Formula	Space group	Method	Result
InAl$_2$As$_3$	Cc	r²SCAN+rVV10	volume of the unit cell 583.7 Å³; number of formula units Z 4
Cu$_{16}$Mg$_8$RhGe$_7$Te$_{32}$	I-42m	r²SCAN+rVV10	volume of the unit cell 3570 Å³; number of atoms in the cell 128; volume per atom 27.89 Å³
GeO$_2$	Pna2$_1$	r²SCAN	volume of the unit cell (12 atoms) 185.0 Å³
Y4FeRuNi2	I4/mmm	HSE	volume of the unit cell 306.4 Å³; number of formula units Z 2; volume per atom 19.15 Å³
WMoS$_6$	P4/mmm	r²SCAN	volume of the unit cell 202.8 Å³; number of formula units Z 1
Ga$_2$S$_2$BrI	Pmm2	PET-OMat-S+D3(BJ) (machine-learned potential)	volume of the unit cell 148.6 Å³; number of formula units Z 1
ZrVC2	P4/mmm	PET-OMAD-S (machine-learned potential)	volume of the unit cell (Z = 1) 43.32 Å³; volume per atom 10.83 Å³
CsRbNaP	P6$_3$mc	vdW-DF3-opt2	volume of the unit cell (8 atoms) 281.7 Å³
LaYO$_3$	R-3	GGA-PBEsol	volume of the unit cell (hexagonal axes) 469.6 Å³; number of atoms in the cell 30
Tl$_2$ClBr	P4mm	GGA-PBE	volume of the unit cell (12 atoms) 375.2 Å³
ZrMoN$_2$	P-6m2	WC	volume of the unit cell (4 atoms) 50.80 Å³
WSTe	R3m	optB88-vdW	volume of the unit cell (hexagonal axes) 197.6 Å³; number of atoms in the cell 9
GeRuO$_3$	C2/c	r²SCAN	volume of the unit cell 452.8 Å³; number of formula units Z 8
Ca$_2$Pd$_2$Sn	Immm	vdW-DF-cx	volume of the unit cell (Z = 2) 224.4 Å³
CsRuCl$_6$	R-3m	r²SCAN	volume of the unit cell (hexagonal axes, Z = 3) 719.5 Å³
Rh3Zn	I4/mmm	r²SCAN	volume of the unit cell (8 atoms) 108.7 Å³; volume per atom 13.59 Å³
Pb$_2$BiBrCl$_6$	Immm	r²SCAN+rVV10	volume of the unit cell (Z = 2) 521.4 Å³
PdPtAg$_2$O$_4$	P2/m	r²SCAN-L	volume of the unit cell (8 atoms) 109.0 Å³
CsRbNbVN$_4$	F-43m	HSEsol	volume of the unit cell (Z = 4) 611.1 Å³
cubic URb2Br6	#225	r²SCAN+U	volume of the unit cell (Z = 4) 1347 Å³; volume per atom 37.42 Å³
MgLa$_2$Hg$_3$	P4/mmm	PET-OMAD-S (machine-learned potential)	volume of the unit cell 151.7 Å³; number of atoms in the cell 6; volume per atom 25.29 Å³
B2 RuTi	Pm-3m	r²SCAN	volume of the unit cell 28.93 Å³; number of formula units Z 1
BaY2O4	Pnma	r²SCAN0	volume of the unit cell 431.2 Å³; number of formula units Z 4
CuCr2Se4	Fd-3m	PET-OMat-S (machine-learned potential)	volume of the unit cell (56 atoms) 1123 Å³
In$_5$Ga$_2$As$_3$Sb$_4$	R3m	AM05	volume of the unit cell (hexagonal axes, Z = 3) 1298 Å³; volume per atom 30.91 Å³
BaRh$_3$Pb$_2$	P6/mmm	r²SCAN	volume of the unit cell 133.5 Å³; number of atoms in the cell 6; volume per atom 22.25 Å³
HfRuRhGa	F-43m	LDA	volume of the unit cell (Z = 4) 233.1 Å³; volume per atom 14.57 Å³
BaSrScBiO$_6$	R3	LAK	volume of the unit cell (hexagonal axes, 30 atoms) 442.1 Å³; volume per atom 14.74 Å³
tetragonal Sr2CaPBi	#123	r²SCAN+D4	volume of the unit cell (Z = 1) 178.8 Å³
Na6CSe	P-6m2	MACE-MPA-0 (machine-learned potential)	volume of the unit cell 186.7 Å³; number of formula units Z 1; volume per atom 23.34 Å³
TiZrCN	R3m	PET-OMat-S (machine-learned potential)	volume of the unit cell (hexagonal axes, Z = 3) 135.3 Å³
V$_3$MnFe$_2$	P4/mmm	r²SCAN	volume of the unit cell (6 atoms) 78.78 Å³